compound & space group & system & theory & remark & result \\
\hline
BaTaSbO6 & P-31c, trigonal & 600 K & DFT-r2SCAN & - & lattice thermal conductivity κL of an individual 100 nm crystallite along the a axis 2.4 W/m-K; b-axis lattice thermal conductivity of a single 100 nm grain 2.4 W/m-K; phonon thermal conductivity in the c direction inside one 100 nm grain 1.1 W/m-K \\
Cu2AgVTe4 & P-42m & - & M06 & - & computed band gap Eg 1.90 eV \\
KScH2As2O8 & C2/c, monoclinic & - & DFT-r2SCAN & - & Sc quadrupolar coupling magnitude 3.12 MHz; highest nuclear quadrupole resonance frequency of scandium 0.667 MHz; hydrogen electric field gradient (Vzz) 3.00 ×10²¹ V/m²; η of the EFG at H 0.15; H quadrupolar coupling magnitude 0.207 MHz; highest nuclear quadrupole resonance frequency of hydrogen 0.163 MHz \\
YCrRh6 & P4/mmm & - & DFT-HSE06 & doubtful: it includes the strain energy of another functional's geometry & ΔHf -0.22 eV per atom \\
Li4ThSe4 & C2/m, monoclinic & - & DFT-r2SCAN & - & nearest-neighbour Li–Se distance 2.54 angstrom; nearest-neighbour Th–Se distance 2.88 angstrom \\
NaBa3RuO6 & R-3c, rhombohedral & - & DFT-r2SCAN & - & vibrational free energy at 50 K 50 meV atom⁻¹; vibrational free energy at 100 K 47 meV atom⁻¹; vibrational free energy at 200 K 34 meV atom⁻¹; vibrational free energy at 298 K 12 meV atom⁻¹; vibrational free energy at 600 K -95 meV atom⁻¹; vibrational free energy at 1000 K -294 meV atom⁻¹ \\
Tl2SrInI6 & R3 & - & DFT-HSE06 & - & largest unsigned sphere-projected magnetic moment among indium sites 0.31 μB \\
MgPtPd2 & P4/mmm, tetragonal & -1% (001) biaxial strain & vdW-DF-cx & - & density of states within about 0.2 eV of the Fermi energy 0.981 states/eV per atom; ⟨vF⟩ 3.745 10⁵ m/s; energy difference ΔE with respect to the unstrained lattice 1.544 meV atom⁻¹; average in-plane stress (tensile positive) -1.410 GPa \\
Nb2RhSe6 & C2/m, monoclinic & - & r²SCAN+rVV10 & - & rhodium 4d density of states at the Fermi energy per eV per rhodium atom 0.58; niobium 4d density of states at the Fermi energy per eV per niobium atom 0.42; selenium 4p density of states at the Fermi energy per eV per selenium atom 0.19 \\
C in place of Si at the interface of C54-TiSi2(111) on Si(001) & - & 1.12×10¹⁴ per cm² & DFT-r2SCAN & another sort of site lies lower; a lone dopant may differ; an idealized interface; this method failed its lab check & energy change on moving the impurity from the main interface site to a substitutional site in the silicon interior 1.28 eV; energy change on moving the dopant from the main interface site to the Si lattice site in the seventh atomic layer on the Si side 1.18 eV; E_rel (substitutional, Si atomic layer 3, main interface site = 0) 0.94 eV; energy difference ΔE (substitutional site in the 2nd Si atomic plane minus main interfacial site) 0.45 eV; energy of the substitutional solute in the first atomic layer on the Si side, relative to the primary interface site 0.00 eV; energy difference, interfacial interstitial minus principal interface site 0.14 eV \\
film of Pca21 zirconia (110) on Pm-3m ruthenium aluminide (110) & - & - & r²SCAN+rVV10 & an idealized interface; this method failed its lab check & clamped-ion inverse interface capacitance -0.6 m²/F; ΔEOT (frozen ions) -0.2 angstrom \\
Hg2Cd3Se4Te & Imm2 & -2% biaxial strain in the (100) plane & MACE-MPA-0 (machine-learned potential) & - & atomic volume 31.1 A^3/atom \\
MoNiIr2 & I4/mmm, tetragonal & - & DFT-r2SCAN & - & average volume of molybdenum atoms by Bader partitioning 11.9 Å³; average volume of nickel atoms by Bader partitioning 10.3 Å³; average volume of iridium atoms by Bader partitioning 16.2 Å³ \\
Ge2SiS4 & P21/c, monoclinic & valence-band holes & r²SCAN + SOC & - & thermoelectric power (TEP) at 300 K with doping of 1e+18 per cubic centimetre 639 uV/K; thermoelectric power (TEP) at 300 K with doping of 1e+19 per cubic centimetre 441 uV/K; thermoelectric power (TEP) at 300 K with doping of 1e+20 per cubic centimetre 243 uV/K; thermoelectric power (TEP) at 300 K with doping of 1e+21 per cubic centimetre 70 uV/K \\
BaAg2Bi2O6 & C2/m & - & DFT-r2SCAN & - & interband contribution to ε2 at 0.5 eV 20; interband contribution to ε2 at 0.75 eV 6.7; interband contribution to ε2 at 1 eV 2.2; interband contribution to ε2 at 1.25 eV 0.87; interband contribution to ε2 at 1.5 eV 1.2; interband contribution to ε2 at 2 eV 1.6 \\
Ba4GaBr3 & P2/c, monoclinic & - & r²SCAN+rVV10 & - & electron occupation of the 5p subshell per barium atom 5.9; centre of gravity of the occupied Ba 5p states with respect to the Fermi energy -14.65 eV; electron occupation of the 4s subshell per gallium atom 1.7; centre of gravity of the occupied Ga 4s states with respect to the Fermi energy -5.10 eV; electron occupation of the 4p subshell per gallium atom 3.7; centre of gravity of the occupied Ga 4p states with respect to the Fermi energy -0.50 eV \\